First-principles data

formula & symmetry & system & theory & remark & result \\
\hline
orthorhombic perovskite calcium zirconium sulfide & - & niobium atom occupying a zirconium lattice site & r2SCAN with HSE06 band edges & further charges may be stable & 0–0 transition energy for hole capture starting from charge state 0 1.44 eV; Franck-Condon shift d$_{FC}$ for capture of a hole by a center of charge 0 0.30 eV; mean phonon energy E$_{ph}$ for capture of a hole by the 0 charge state 40 meV; lower bound on the electron–phonon coupling strength (Huang–Rhys S) for hole capture at defect charge 0 7.5; classical hole capture barrier (q = 0) 1.09 eV; free-to-bound emission peak (radiative hole capture, initial q = 0) 1.14 eV \\
AgCaSbTe$_{3}$ & P2$_{1}$/m & tellurium self-interstitial & r2SCAN+rVV10 with HSE06 band edges & - & ZPL of the conduction-band-to-defect transition (initial charge state +1) 0.67 eV; d$_{FC}$ (electron capture, initial charge state +1) 0.19 eV; avg. phonon energy (e⁻ capture at q = +1) 15 meV; HR factor S, lower limit (e⁻ capture, charge state +1) 13.1; classical barrier height E$_{b}$ for radiationless electron capture at defect charge +1 0.30 eV; PL peak position for radiative electron capture by the +1 charge state 0.48 eV \\
SrNH & Pnma & Ba on Sr's site & r2SCAN with HSE06 band edges & - & ZPL of the conduction-band-to-defect transition (initial charge state +1) 2.95 eV; d$_{FC}$ (electron capture, initial charge state +1) 0.65 eV; avg. phonon energy (e⁻ capture at q = +1) 45 meV; HR factor S, lower limit (e⁻ capture, charge state +1) 14.5; classical barrier height E$_{b}$ for radiationless electron capture at defect charge +1 2.02 eV; PL peak position for radiative electron capture by the +1 charge state 2.29 eV \\
Zn$_{3}$P$_{2}$S$_{8}$ & P$\bar{4}$n2 & sulfur vacancy, site 8i at 0.03 0.24 0.37 & r2SCAN with HSE06 band edges & further charges may be stable & ZPL of the conduction-band-to-defect transition (initial charge state +1) 2.76 eV; d$_{FC}$ (electron capture, initial charge state +1) 0.91 eV; avg. phonon energy (e⁻ capture at q = +1) 41 meV; HR factor S, lower limit (e⁻ capture, charge state +1) 22.0; classical barrier height E$_{b}$ for radiationless electron capture at defect charge +1 0.94 eV; PL peak position for radiative electron capture by the +1 charge state 1.85 eV \\